Computed values

r2SCAN+rVV10 gives Te4 Y3 (Pbam, no. 55) an optical absorption per unit volume of a small spherical particle in water between 400 and 700 nm of 6.7 μm²/μm³ and an optical absorption per unit volume of a small spherical particle in water between 700 and 1350 nm of 6.2 μm²/μm³.

r2SCAN meta-GGA predicts that Sc5SiSe5 (C2/m) has an optical absorption per unit volume of a small spherical particle in water between 400 and 700 nm of 11 μm²/μm³ and an optical absorption per unit volume of a small spherical particle in water between 700 and 1350 nm of 5.1 μm²/μm³.